{"formula": "Y2InBi", "sg": "Cmcm", "xc": "r2SCAN+rVV10", "L* value": 72, "CIE 1976 a* coordinate": -2, "CIE b*": 4, "CIE 1976 a,b chroma": 4}
{"formula": "ordered Zr0.5Ti0.5Te2", "sg": "P2/m", "case": "Te(Ti)^0, simulation box of 24 atoms", "xc": "r2SCAN+D3(BJ)-ATM", "D(E) averaged from about 0.4 eV below to about 0.4 eV above EF [states/eV per atom]": 0.369}
{"formula": "Hf5Ru4Pd", "sg": "P4/mmm", "xc": "DFT-r2SCAN", "orbital-resolved DOS at EF for Hf 5d (eV⁻¹ per Hf atom)": 0.47, "orbital-resolved DOS at EF for Ru 4d (eV⁻¹ per Ru atom)": 0.27, "orbital-resolved DOS at EF for Pd 4d (eV⁻¹ per Pd atom)": 0.40}
{"formula": "DyAu3Al7", "sg": "R-3c", "xc": "DFT-r2SCAN", "bulk modulus B0 [GPa]": 114}
{"formula": "a-Al–Hf–O (25 at.% Al, 12.5 at.% Hf and 62.5 at.% O)", "case": "H(O)", "xc": "DFT-HSE06", "remark": "this method missed its lab check; a learned potential made the glass; only 3 of 6 sites gave a value", "std. dev. over sites, vertical level vs. VBM, 0 → +1 [eV]": 0.41}
{"formula": "KAgZrTe3", "sg": "P21/m", "xc": "r2SCAN+rVV10", "E_above_hull [meV atom⁻¹]": 0.0, "E_coh [eV per atom]": 3.88, "calculated density [g/cc]": 5.62, "formation energy with SOC [eV per atom]": -0.941}
{"formula": "ZnCN2", "sg": "I-42d", "case": "N(i), reservoirs: phases into which the host would decompose", "xc": "r2SCAN with HSE06 band edges", "midgap formation energy [eV]": 3.68}
{"formula": "Na4YbSi2Te6", "sg": "C2", "xc": "r2SCAN+rVV10", "Bader partial charge averaged over Na sites [e]": 0.85, "Bader partial charge averaged over Yb sites [e]": 1.47, "Bader partial charge averaged over Si sites [e]": 0.75, "Bader partial charge averaged over Te sites [e]": -1.06}
{"formula": "Ba3Pt2Au4", "sg": "C2/m", "xc": "DFT-r2SCAN", "N(EF) [per eV per atom]": 0.32}
{"formula": "thortveitite-type Mn2P2O7", "sg": "C2/m", "xc": "PBEsol+U", "frequency ω of the strongest infrared-active mode [cm-1]": 1045, "integrated intensity of the strongest infrared absorption band [km/mol]": 1996, "sum of IR intensities [km/mol]": 8845, "ωLO,max [cm-1]": 1183}
{"formula": "TiVCo2", "sg": "P4/mmm", "xc": "DFT-r2SCAN", "volume dependence of the magnetic moment, ∂ln m/∂ln V": 1.16, "inverse volume compressibility [GPa]": 184}
{"formula": "T′-phase Nd2CuO4", "xc": "r2SCAN linear response", "magnon band width W_mag (linear-response method) [meV]": 504, "linear-response Curie–Weiss temperature ΘCW [K]": -335, "spin-wave velocity vsw from linear-response theory [km/s]": 132.6, "mean-field Néel temperature T_N from linear-response theory [K]": 334}
{"formula": "wolframite-type MnMoO4", "sg": "P2/c", "xc": "r2SCAN+U", "effective mass of holes at 19° to the ab-plane normal [m_0]": 2.3, "mh* (19° from a) [m_0]": 5.2, "effective hole mass parallel to b [m_0]": 34}
{"formula": "YClAt2", "sg": "R3m", "xc": "r2SCAN+D3(BJ)", "E_form [eV per atom]": -1.83}
{"formula": "Lu2Pt2Al", "sg": "Immm", "xc": "DFT-PBEsol", "D(E) averaged from about 0.2 eV below to about 0.2 eV above EF [states/eV per atom]": 0.624, "G_VRH [GPa]": 47.20, "polycrystalline Young's modulus (Hill) [GPa]": 126.5, "Poisson's ratio from the Hill-averaged bulk and shear moduli": 0.340, "polycrystalline P-wave velocity [km/s]": 3.853, "transverse acoustic velocity vT in polycrystalline form [km/s]": 1.896}
{"formula": "C16H26Cl2N4O4Pt", "sg": "P-1", "xc": "r2SCAN+rVV10", "E_above_hull [meV atom⁻¹]": 294, "E_coh [eV per atom]": 4.40, "calculated density [g/cc]": 2.10, "formation energy with SOC [eV per atom]": -0.189}
{"formula": "Na5H4F", "sg": "R-3m", "case": "+0.5% isotropic strain within the (0001) plane", "xc": "DFT-r2SCAN", "directionally averaged hole effective mass (harmonic mean) [m_0]": 2.361, "E_strained − E_unstrained [meV atom⁻¹]": 0.160, "direction-averaged in-plane stress σip (positive for tension) [GPa]": 0.361}
{"formula": "1T-SnS2", "case": "shear strain of +1.5% between the [1-100] and [0001] directions", "xc": "DFT (LDA)", "E_strained − E_unstrained [meV atom⁻¹]": 0.168, "shear component of the stress tensor [GPa]": 0.164}
{"formula": "Ca3As2F", "sg": "C2/c", "xc": "DFT-r2SCAN", "Bader partial charge averaged over Ca sites [e]": 1.46, "Bader partial charge averaged over As sites [e]": -1.75, "Bader partial charge averaged over F sites [e]": -0.88}
{"formula": "Y4Bi2AsTe", "sg": "P2/m", "xc": "r2SCAN+rVV10", "computed VBM–CBM gap [eV]": 0.00}
{"formula": "LiAl2SbO6", "sg": "R3", "xc": "DFT-r2SCAN", "average electron effective mass [m_0]": 0.48}
{"formula": "Ru4Rh", "sg": "I4/m", "xc": "RPA@PBEsol", "remark": "doubtful: it includes the strain energy of another functional's geometry", "E_form [eV per atom]": 0.06}
{"formula": "BiSbTe5", "sg": "Cm", "case": "-3% [010] uniaxial strain, lateral dimensions fixed", "xc": "HSE06+D3(BJ)", "computed VBM–CBM gap [eV]": 0.69}
{"formula": "NbAt2Cl2", "sg": "Immm", "xc": "r2SCAN+rVV10", "per-atom electron population of the occupied Nb(4d) states": 3.9, "per-atom electron population of the occupied At(6p) states": 5.0, "band center ε_6p − E_VBM of occupied At states [eV]": -1.97, "per-atom electron population of the occupied Cl(3p) states": 5.3, "band center ε_3p − E_VBM of occupied Cl states [eV]": -3.24}